Within r²SCAN, Cr3Si-type Mo$_3$Al is found to have an interband ε2 (3 eV) of 25 and an interband ε2 (5 eV) of 13. Within r²SCAN, Pd$_3$Au$_2$Zn (Cmmm) is found to have an interband ε2 (3 eV) of 9.6 and an interband ε2 (5 eV) of 4.9. Within r²SCAN, ZnGaSn (F$\bar{4}$3m) is found to have an interband ε2 (3 eV) of 5.0 and an interband ε2 (5 eV) of 3.1. Pd4AuIn3 (P4/mmm) was studied in r²SCAN, where its interband ε2 (3 eV) equals 8.1 and its interband ε2 (5 eV) equals 6.5. Within r²SCAN, Ti2Pt3Zn2 (R-3m) is found to have an interband ε2 (3 eV) of 14 and an interband ε2 (5 eV) of 11. ScFe$_2$Al$_4$ (I4/mmm) was studied in r²SCAN, where its interband ε2 (0.5 eV) equals 44, its interband ε2 (0.75 eV) equals 34, its interband ε2 (1 eV) equals 28, its interband ε2 (1.25 eV) equals 27, its interband ε2 (1.5 eV) equals 21 and its interband ε2 (2 eV) equals 18. Within r²SCAN, Hf$_2$VPtN (P4/mmm) is found to have an interband ε2 (3 eV) of 15 and an interband ε2 (5 eV) of 9.1. MgRhIn$_5$ (P4/mmm) was studied in r²SCAN, where its interband ε2 (3 eV) equals 11 and its interband ε2 (5 eV) equals 3.7.